First-principles data

Formula, Space group, Case, experiment, Functional, Result
Li31MnO8SeCl15, P2, -, -, HSE, calculated band gap 4.29 eV
CoRhIO6, "P-31c, no. 163", -, -, r²SCAN, energy above hull 109 meV/atom; cohesive energy 3.84 eV/atom; density 6.44 g/cm³; formation energy with spin-orbit coupling -0.664 eV/atom
Ca5Ge2Sb2, "Cmce, no. 64", -, -, r2SCAN+rVV10, nearest neighbours (Ge–Ge) 2.46 Å; nearest neighbours (Ca–Sb) 3.13 Å
TlInTe, "C2/m, no. 12", on the lattice of TlInSe, -, r²SCAN, mean distance to the nearest neighbour 3.028 Å; mean distance from the Te site to its 6 nearest neighbours 3.125 Å
Ba6RhAu2In, R3, -, -, r²SCAN, mean Bader charge (Ba) 1.01 e; mean Bader charge (Rh) -1.83 e; mean Bader charge (Au) -1.39 e; mean Bader charge (In) -1.24 e
AgAlBr2Cl2, "P1, no. 1", -, -, r2SCAN with spin–orbit coupling, valence spin splitting 5 meV; valence spin splitting coefficient α 0.08 eV Å; conduction spin splitting 0.00 meV; conduction spin splitting coefficient α 0.07 eV Å
Ca2SnO4, Pbam, +3% biaxial strain in the (001) plane, unstrained Ca2SnO4 (Pbam): band gap = 5.05 eV, HISS, "calculated smallest direct gap 5.490 eV; energy relative to the unstrained cell 19.69 meV/atom; mean in-plane stress, positive in tension 7.835 GPa"
Nb6PdPt, "Pm-3, no. 200", -, -, r²SCAN, mean Bader charge (Nb) 0.62 e; mean Bader charge (Pd) -1.59 e; mean Bader charge (Pt) -2.10 e